Computed values

Formula, Symmetry, Method, Colour CIELAB (L*), Colour CIELAB (a*), Colour CIELAB (b*), Colour CIELAB (C*)
VRuIrPt, Pmmm, r2SCAN, 87, -1, -1, 2
intermetallic Ta2MoRh, "P4/mmm, tetragonal", r2SCAN, 82, -3, 3, 5
intermetallic FePd2, "Immm, orthorhombic", r2SCAN, 85, -1, 1, 1
intermetallic Y5Au2Sn, "I4/mcm, tetragonal", r2SCAN, 74, 5, 7, 9
scandium ruthenium silicide Sc5Ru6Si, "Immm, orthorhombic", r2SCAN, 69, -3, -4, 5
InNbSeS, "P3m1, trigonal", r2SCAN, 68, 4, -4, 6
La3NSe2, "C2/c, monoclinic", r2SCAN+rVV10, 42, 2, -16, 16
intermetallic MgNbPd2, "P4/mmm, tetragonal", r2SCAN, 82, -1, 13, 13